DFT results

| compound | symmetry | system | theory | total (electronic + ionic) dielectric constant |
|---|---|---|---|---|
| AgAlSiSe4 | I-4 | -1% uniaxial strain along [001] | DFT-PBEsol | 9.8 |